DFT results

r2SCAN+rVV10 shifted to the HSE06 gap gives Cs2PdI2Br2 (Pmm2) a theoretical onset–gap separation (E_onset − E_gap) of 0.78 eV, a lowest photon energy with direct absorption coefficient α_dir ≥ 10 μm⁻¹ of 3.09 eV, an α at 589 nm (direct transitions only) of 0.00 per μm and a maximum theoretical PV efficiency for a 0.5-micrometer-thick absorber (direct absorption only) of 4.6 %. r2SCAN shifted to the HSE06 gap predicts that CuMnScSe3 (P21/m) has a theoretical onset–gap separation (E_onset − E_gap) of 0.62 eV, a lowest photon energy with direct absorption coefficient α_dir ≥ 10 μm⁻¹ of 2.59 eV, an α at 589 nm (direct transitions only) of 2.6 per μm and a maximum theoretical PV efficiency for a 0.5-micrometer-thick absorber (direct absorption only) of 16.4 %. r2SCAN shifted to the HSE06 gap gives RhAsS (Pmn2_1) a theoretical onset–gap separation (E_onset − E_gap) of 1.00 eV, a lowest photon energy with direct absorption coefficient α_dir ≥ 10 μm⁻¹ of 2.15 eV, an α at 589 nm (direct transitions only) of 7.9 per μm and a maximum theoretical PV efficiency for a 0.5-micrometer-thick absorber (direct absorption only) of 8.9 %. r2SCAN shifted to the HSE06 gap gives BiSc2TaO8 (Cmmm) a theoretical onset–gap separation (E_onset − E_gap) of 0.62 eV, a lowest photon energy with direct absorption coefficient α_dir ≥ 10 μm⁻¹ of 3.24 eV, an α at 589 nm (direct transitions only) of 0.053 per μm and a maximum theoretical PV efficiency for a 0.5-micrometer-thick absorber (direct absorption only) of 9.9 %. r2SCAN+U+rVV10 shifted to the HSE06 gap predicts that RbCo2SnCl8 (R-3) has a theoretical onset–gap separation (E_onset − E_gap) of 1.52 eV, a lowest photon energy with direct absorption coefficient α_dir ≥ 10 μm⁻¹ of 2.81 eV, an α at 589 nm (direct transitions only) of 0.00 per μm and a maximum theoretical PV efficiency for a 0.5-micrometer-thick absorber (direct absorption only) of 3.6 %. r2SCAN+rVV10 shifted to the HSE06 gap predicts that Cs2Au2TiTe4 (C222) has a theoretical onset–gap separation (E_onset − E_gap) of 0.59 eV, a lowest photon energy with direct absorption coefficient α_dir ≥ 10 μm⁻¹ of 2.10 eV, an α at 589 nm (direct transitions only) of 10 per μm and a maximum theoretical PV efficiency for a 0.5-micrometer-thick absorber (direct absorption only) of 15.5 %. r2SCAN shifted to the HSE06 gap predicts that Ca3ZnON2 (P4/mmm) has a theoretical onset–gap separation (E_onset − E_gap) of 1.33 eV, a lowest photon energy with direct absorption coefficient α_dir ≥ 10 μm⁻¹ of 3.15 eV, an α at 589 nm (direct transitions only) of 0.00 per μm and a maximum theoretical PV efficiency for a 0.5-micrometer-thick absorber (direct absorption only) of 3.8 %. r2SCAN+rVV10 shifted to the HSE06 gap gives AlNSeBr3 (P2_1/c) a theoretical onset–gap separation (E_onset − E_gap) of 0.06 eV, a lowest photon energy with direct absorption coefficient α_dir ≥ 10 μm⁻¹ of 2.74 eV, an α at 589 nm (direct transitions only) of 0.00 per μm and a maximum theoretical PV efficiency for a 0.5-micrometer-thick absorber (direct absorption only) of 8.4 %. r2SCAN shifted to the HSE06 gap gives Na2Sc2TiSe6 (C2/m) a theoretical onset–gap separation (E_onset − E_gap) of 0.38 eV, a lowest photon energy with direct absorption coefficient α_dir ≥ 10 μm⁻¹ of 1.80 eV, an α at 589 nm (direct transitions only) of 14 per μm and a maximum theoretical PV efficiency for a 0.5-micrometer-thick absorber (direct absorption only) of 21.2 %. r2SCAN shifted to the HSE06 gap predicts that BaNd2MnS5 (I4/mcm) (remark: 4f levels left out) has a theoretical onset–gap separation (E_onset − E_gap) of 0.35 eV, a lowest photon energy with direct absorption coefficient α_dir ≥ 10 μm⁻¹ of 3.21 eV, an α at 589 nm (direct transitions only) of 0.00 per μm and a maximum theoretical PV efficiency for a 0.5-micrometer-thick absorber (direct absorption only) of 13.7 %. r2SCAN shifted to the HSE06 gap gives Na2LaHgF8 (P-1) a theoretical onset–gap separation (E_onset − E_gap) of 0.27 eV, a lowest photon energy with direct absorption coefficient α_dir ≥ 10 μm⁻¹ of 2.88 eV, an α at 589 nm (direct transitions only) of 0.00 per μm and a maximum theoretical PV efficiency for a 0.5-micrometer-thick absorber (direct absorption only) of 12.9 %. r2SCAN+rVV10 shifted to the HSE06 gap predicts that SrAs4 (P41212) has a theoretical onset–gap separation (E_onset − E_gap) of 0.29 eV, a lowest photon energy with direct absorption coefficient α_dir ≥ 10 μm⁻¹ of 2.20 eV, an α at 589 nm (direct transitions only) of 4.9 per μm and a maximum theoretical PV efficiency for a 0.5-micrometer-thick absorber (direct absorption only) of 22.8 %. r2SCAN shifted to the HSE06 gap predicts that SmTb2YN4 (P2/m) (remark: 4f levels left out) has a theoretical onset–gap separation (E_onset − E_gap) of 0.19 eV, a lowest photon energy with direct absorption coefficient α_dir ≥ 10 μm⁻¹ of 1.22 eV, an α at 589 nm (direct transitions only) of 22 per μm and a maximum theoretical PV efficiency for a 0.5-micrometer-thick absorber (direct absorption only) of 24.0 %. r2SCAN+rVV10 shifted to the HSE06 gap predicts that LiCd2GaSe4 (I-4) has a theoretical onset–gap separation (E_onset − E_gap) of 0.03 eV, a lowest photon energy with direct absorption coefficient α_dir ≥ 10 μm⁻¹ of 3.41 eV, an α at 589 nm (direct transitions only) of 0.00 per μm and a maximum theoretical PV efficiency for a 0.5-micrometer-thick absorber (direct absorption only) of 15.6 %. r2SCAN+rVV10 shifted to the HSE06 gap gives CuBrCl4 (C2/c) a theoretical onset–gap separation (E_onset − E_gap) of 0.07 eV and a lowest photon energy with direct absorption coefficient α_dir ≥ 10 μm⁻¹ of 1.42 eV.